First-principles data

ThCr2Si2-type LaCo<sub>2</sub>Si<sub>2</sub> (I4/mmm, No. 139) | r2SCAN | modulus of rigidity: 75 GPa | Young's modulus E: 184 GPa
Cu<sub>2</sub>ZnSnS<sub>4</sub> (Pmn2<sub>1</sub>, No. 31) | r2SCAN | highest longitudinal-optic (LO) polar mode frequency: 362 cm-1
SrPt2In7 (I4/mmm) | r2SCAN | bare conduction-electron plasma energy E<sub>p</sub>: 5.66 eV | lowest principal unscreened plasma frequency: 4.74 eV | lowest-energy plasmon: 12.11 eV | plasmonic quality factor −ε<sub>1</sub>/ε<sub>2</sub> at 633 nm: 0.46 | α<sub>s</sub> (opaque sample): 27 % | fraction of daylight transmitted by a 10-nm-thick film: 22 %
Sr<sub>2</sub>Co(SeO<sub>3</sub>)<sub>3</sub> (P-1, No. 2) | r2SCAN+U | formation energy relative to the convex hull: 0.0 meV atom⁻¹ | density: 4.49 g/cc
Cd<sub>3</sub>Zn<sub>2</sub>Se<sub>2</sub>Te<sub>3</sub> (Imm2, No. 44), biaxial ε<sub>∥</sub> = +1%, (010) plane | PBEsol | lowest optical-branch frequency at the BZ center (negative for an imaginary mode): 28.77 cm-1
SrRu2O6 (P-31m) | SOGGA11 | stiffness matrix element C44: 18.49 GPa | isotropic Poisson ratio (VRH): 0.327 | aggregate compressional wave velocity V<sub>P</sub>: 5.108 km s⁻¹ | transverse elastic wave velocity in the polycrystal: 2.590 km s⁻¹ | Debye temperature from elastic constants: 353.9 K
C<sub>8</sub>H<sub>10</sub>Cu<sub>2</sub>F<sub>4</sub>N<sub>4</sub>O<sub>2</sub> (P2<sub>1</sub>/c, No. 14) | r2SCAN+rVV10 shifted to the HSE06 gap | threshold energy for direct absorption of 1 per micrometer: 3.47 eV | calculated offset of the absorption onset above the band gap: 0.01 eV | threshold energy for direct absorption of 10 per micrometer: 5.57 eV | direct optical absorption coefficient α at λ = 589 nm: 0.00 per μm | η<sub>max</sub> of an ideal 0.5 μm thick solar cell (direct transitions only): 1.4 %
In<sub>4</sub>Sn<sub>3</sub> (P2<sub>1</sub>/m, No. 11) | r2SCAN | DOS at E<sub>F</sub> with SOC: 0.50 per eV per atom
Sr7Ca2Al3O12F3 (P1) | r2SCAN + SOC | spin-splitting energy ΔE (VB): 0.00 meV | conduction-band spin splitting: 0.00 meV
C<sub>8</sub>H<sub>4</sub>CuN<sub>4</sub>NiS<sub>4</sub> (P4<sub>2</sub>/mmc, No. 131) | r2SCAN+rVV10 | magnetization: 0.031 T | spin polarisation P(E<sub>F</sub>): -58 %
SiGe(110) with a Pd<sub>3</sub>P overlayer | r2SCAN | energy per unit interface area: 0.09 J/m2
BaLa<sub>2</sub>O<sub>2</sub> (I4/mmm, No. 139) | MACE-MPA-0 (machine-learned potential) (remark: without LO-TO splitting) | highest optical phonon frequency at Γ: 347 cm-1
Nb<sub>2</sub>CrRu (Fm-3m, No. 225) | r2SCAN | CIE 1976 lightness: 84 | a*: 2 | b* value: 3 | C*: 4
HgGeS (P3m1), +1.2% biaxial strain in the (0001) plane | r2SCAN+rVV10 | energy relative to the unstrained structure: 1.501 meV atom⁻¹ | average in-plane normal stress (+ tensile, − compressive): 0.766 GPa
hexagonal Pt<sub>2</sub>Ge(10-10) grown on monoclinic CaTiSiO<sub>5</sub>(100) | r2SCAN+rVV10 | smallest cross-interface atomic separation: 1.90 angstrom | interface dipole barrier: 0.70 eV
AgP<sub>3</sub>O<sub>8</sub> (C2/m, No. 12), (110) surface, 8.2-Å-thick slab | HISS (remark: doubtful: it includes the strain energy of another functional's geometry) | surface formation energy: 0.09 J/m2